* Pt5PdCo2Ni4 in Imm2: EAM (force field) volume of the unit cell 305.8 Å³, number of atoms in the cell 24
* RbCu2Sb2 in C2/m: r2SCAN+rVV10 conventional cell volume (10 atoms) 254.3 Å³
* Ta4Fe4Si7 in I4/mmm: r2SCAN+rVV10 unit cell volume 778.8 Å³, number of atoms in the cell 60, volume per atom 12.98 Å³
* GdCu3O3 in P-4: DFT-r2SCAN conventional cell volume (28 atoms) 387.8 Å³